CsNiI$_3$ in P6$_3$/mmc by r²SCAN+U+rVV10 shifted to the HSE06 gap -> calculated onset above band gap 0.26 eV, onset of direct absorption at 10 per μm 3.00 eV, direct absorption at 589 nm 0.00 per μm, efficiency of an ideal solar cell 0.5 μm thick by direct absorption 5.9 %
Ca$_2$ErPaSb$_4$ in P2/m by r²SCAN+rVV10 shifted to the HSE06 gap (remark: 4f levels left out) -> calculated onset above band gap 0.29 eV, onset of direct absorption at 10 per μm 1.15 eV, direct absorption at 589 nm 45 per μm, efficiency of an ideal solar cell 0.5 μm thick by direct absorption 7.8 %